Simulation summary

r2SCAN with HSE06 band edges run on Er₂HfS₅ (#62), Co_Hf center finished: PL band width W(300 K) for electron capture by the 0 state = 0.33 eV
r2SCAN with HSE06 band edges run on B₉MgN (#166), Si_N center (remark: further charges may be stable) finished: FWHM at 300 K of the luminescence from hole capture by a centre of charge -1 = 0.46 eV
r2SCAN with HSE06 band edges run on Ga₄O₈Ti (#12), Nb_Ti center (remark: further charges may be stable) finished: FWHM at 300 K of the luminescence from hole capture by a centre of charge 0 = 0.64 eV
HSE06 run on InAl3As4 (P-43m), As on Al's site finished: PL band width W(300 K) for electron capture by the +1 state = 0.22 eV
r2SCAN+rVV10 with HSE06 band edges run on Cu2Al2Te3S (C2), Co on Cu's site (remark: further charges may be stable) finished: PL band width W(300 K) for electron capture by the +1 state = 0.23 eV
r2SCAN+rVV10 with HSE06 band edges run on AlICl6 (P21), Se on Cl's site, site 2a at 0.31 0.71 0.47 (remark: further charges may be stable) finished: PL band width W(300 K) for electron capture by the 0 state = 0.49 eV
HSE06 run on h-BN (P63/mmc), Mn on B's site finished: FWHM at 300 K of the luminescence from hole capture by a centre of charge -1 = 0.56 eV
HSE06 run on aluminium antimonide, Sbᵢ center finished: FWHM at 300 K of the luminescence from hole capture by a centre of charge -1 = 0.21 eV
r2SCAN with HSE06 band edges run on B₆CaO₁₈Sr₆Zr (#148), Li_Sr center (remark: further charges may be stable) finished: PL band width W(300 K) for electron capture by the 0 state = 0.84 eV
r2SCAN with HSE06 band edges run on CuBSe2 (Pna21), F on Se's site, site 4a at 0.11 0.14 0.61 finished: FWHM at 300 K of the luminescence from hole capture by a centre of charge 0 = 0.35 eV
r2SCAN with HSE06 band edges run on Ba₂O₅Y₂ (#12), Mg_Y center finished: PL band width W(300 K) for electron capture by the 0 state = 0.67 eV
r2SCAN+rVV10 with HSE06 band edges run on Br₆CaLiY (#163), V_Br center finished: FWHM at 300 K of the luminescence from hole capture by a centre of charge 0 = 0.60 eV
r2SCAN with HSE06 band edges run on chalcopyrite copper indium selenide, Se_In center finished: FWHM at 300 K of the luminescence from hole capture by a centre of charge 0 = 0.18 eV
r2SCAN with HSE06 band edges run on lithium calcium germanate (#121), F_O center finished: FWHM at 300 K of the luminescence from hole capture by a centre of charge -1 = 0.76 eV
r2SCAN with HSE06 band edges run on dicalcium stannate (#55), Snᵢ center (remark: further charges may be stable) finished: FWHM at 300 K of the luminescence from hole capture by a centre of charge +3 = 0.76 eV
r2SCAN with HSE06 band edges run on tetragonal scheelite bismuth orthovanadate, Pb_Bi center finished: PL band width W(300 K) for electron capture by the 0 state = 0.50 eV
DD-RSH-CAM run on orthorhombic strontium zirconium oxide (#62), Nb_Zr center finished: FWHM at 300 K of the luminescence from hole capture by a centre of charge 0 = 0.76 eV
r2SCAN with HSE06 band edges run on silicon diphosphate (#176), F_O center, Wyck. 12i, x/a = 0.06, y/b = 0.33, z/c = 0.09 finished: FWHM at 300 K of the luminescence from hole capture by a centre of charge -1 = 0.92 eV
r2SCAN with HSE06 band edges run on brannerite-type zinc metavanadate, Oᵢ center finished: PL band width W(300 K) for electron capture by the +1 state = 0.74 eV
r2SCAN with HSE06 band edges run on chalcopyrite magnesium silicon arsenide, Siᵢ center (remark: further charges may be stable) finished: PL band width W(300 K) for electron capture by the +2 state = 0.41 eV
r2SCAN with HSE06 band edges run on LuGG garnet, Mn_Ga center, Wyckoff 24d, x = 0.38, y = 0, z = 0.25 finished: FWHM at 300 K of the luminescence from hole capture by a centre of charge 0 = 0.70 eV
r2SCAN with HSE06 band edges run on BT4 (#59), Tiᵢ center (remark: further charges may be stable) finished: FWHM at 300 K of the luminescence from hole capture by a centre of charge +3 = 0.63 eV
r2SCAN with HSE06 band edges run on ZnZrNb2O8 (P2), Li on Zn's site finished: PL band width W(300 K) for electron capture by the 0 state = 0.66 eV
r2SCAN with HSE06 band edges run on magnesium heptaboride (#74), V_Mg center, at (0, 0.25, 0.63) on a 4e lattice site finished: PL band width W(300 K) for electron capture by the -1 state = 0.45 eV